Calculated properties

Pt2MgBaO6 (P-31m)
functional: r2SCAN
net moment: 0.00 μB/formula unit